We ran r²SCAN+rVV10 with HSE06 band edges on a film of GaSb(110) on LiC(011) and found that its valence offset (film less substrate) is 3.12 eV and its conduction offset (film less substrate) is -0.909 eV. We ran GW (G0W0@r²SCAN) on BaGaH₅ (#4) and found that its computed band gap is 5.31 eV. When EuRh2As2 (I4/mmm) is calculated with r²SCAN, the band centre from the Fermi level (filled shells, As 4s) is -12.16 eV, the electrons per atom (filled shells, As 4p) is 3.4 and the band centre from the Fermi level (filled shells, As 4p) is -4.51 eV. We ran r²SCAN on NdY₃S₆ (#11) (at 300 kelvin) and found that its lattice thermal conductivity within one 100 nm grain (a) is 1.6 W/(m K), its lattice thermal conductivity within one 100 nm grain (b) is 3.4 W/(m K) and its lattice thermal conductivity within one 100 nm grain (c) is 2.0 W/(m K). When CoSi(111) on top of Ag₃PS₄(110) is calculated with r²SCAN+rVV10 with HSE06 band edges (remark: this method failed a lab check: a barrier's change between two metals on one substrate), the electron barrier is 1.02 eV and the hole barrier is 1.27 eV. We ran r²SCAN shifted to the HSE06 gap on LaTeF (#194) and found that its refractive index at long wavelengths is 2.62, its electronic permittivity is 6.87, its refractive index at 589 nm is 2.91, its birefringence at long wavelengths is 0.173, its birefringence at 589 nm is 0.282 and its onset of direct absorption at 1 per μm is 1.73 eV. We ran r²SCAN with HSE06 band edges on Ba vacancy in BaSi7P10 (P1) and found that its unpaired electrons (charge +2) is 0.00, its unpaired electrons (charge -1) is 1 and its unpaired electrons (charge -2) is 0.00. We ran r²SCAN+D3(BJ) on a freestanding sheet of W₂S₃Te (#12) (1L nanosheet) and found that its energy of formation is -0.64 eV/atom. We ran PET-OMAD-S (machine-learned potential) on CsNaH₄N₂ (#6) (remark: without LO-TO splitting) and found that its top optical phonon is 3373 cm-1. When CsLiThS₃ (#63) is calculated with r²SCAN+rVV10 shifted to the HSE06 gap, the onset of direct absorption at 1 per μm is 3.95 eV, the computed onset above band gap is 0.25 eV, the onset of direct absorption at 10 per μm is 4.23 eV, the direct absorption at 589 nm is 0.00 per μm and the efficiency of an ideal solar cell 0.5 μm thick by direct absorption is 0.1 %. When La₂Ir₄Sn₃Sb (#115) is calculated with r²SCAN, the unscreened plasma energy of free electrons is 3.26 eV, the least unscreened plasma energy over polarisations is 1.42 eV, the lowest plasmon is 14.39 eV, the sunlight absorbed by an opaque piece is 46 %, the daylight through a 10 nm film is 30 % and the width of hyperbolic range is 0.00 eV. When YAgIn₃ (#107) is calculated with r²SCAN, the absorption of a small sphere in water (400 to 700 nm) is 10 μm²/μm³ and the absorption of a small sphere in water (700 to 1350 nm) is 3.7 μm²/μm³.